Simulation summary

InSbTe2 in P21/m, nanosheet, 2 ML by rVV10 → cleaving energy 0.5 J m⁻²
TaWS3Se in Pm, nanosheet, 1-layer slab by r2SCAN+D3(BJ) → cleaving energy 0.5 J m⁻²
NbMo2Se4Te2 in Cm, nanosheet, 2 ML by r2SCAN+D3(BJ) → cleaving energy 0.5 J m⁻²
CdHgTe2 in P21/c, nanosheet, 3 ML by rVV10 → cleaving energy 0.5 J m⁻²
Hf3Ta2S2Se8 in Cm, nanosheet, 1-layer slab by r2SCAN+D3(BJ) → cleaving energy 0.4 J m⁻²
rhombohedral CrCl3, nanosheet, 1-layer slab by r2SCAN+rVV10 → cleaving energy 0.2 J m⁻²
MoReS3Se in Cm, nanosheet, 2 ML by r2SCAN+D3(BJ) → cleaving energy 0.5 J m⁻²
CaGe2P2 in R-3m, nanosheet, 1-layer slab by r2SCAN+rVV10 → cleaving energy 0.7 J m⁻²
α-ZrI2, nanosheet, 4 ML by PET-MAD-S 1.6+D3(BJ) (machine-learned potential) → cleaving energy 0.3 J m⁻²
ZrPtSSe3 in Cm, nanosheet, 1-layer slab by rVV10 → cleaving energy 0.4 J m⁻²
TiS2I2 in C2/m, nanosheet, 3 ML by r2SCAN+D3(BJ) → cleaving energy 0.2 J m⁻²
AsSBr in P21/m, nanosheet, 2 ML by r2SCAN+D3(BJ)-ATM → cleaving energy 0.2 J m⁻²